Task: estimate the DFT-r2SCAN result for Ca4TbO(BO3)3 (TbCOB) (Cm).
Answer: longitudinal e_max 0.90 C/m², piezoelectric coefficient d_33 maximized over crystal orientation 7.6 pC/N, max. shear d coefficient 13.9 pC/N, hydrostatic piezoelectric strain coefficient (magnitude) 2.7 pC/N, maximum longitudinal piezoelectric voltage coefficient g_33* 72.7 mV m/N and max. thickness-mode k² 4.4 %